DFT results

Be2CaAs2 (space group #164)
functional: WC
conduction-band effective mass: 0.39 m_e

GaSrSiH (space group #156), +1% biaxial strain in the (0001) plane
functional: PBE+D3(BJ)
remark: doubtful: the gap is so narrow that the bands may be inverted
conduction-band effective mass: 0.27 m_e

Mo3WS8 (space group #25)
functional: rev-vdW-DF2
remark: doubtful
conduction-band effective mass: 0.72 m_e

GaB2N2P (space group P3m1), on the lattice of AlB2N2P
functional: GGA-PBEsol
conduction-band effective mass: 0.40 m_e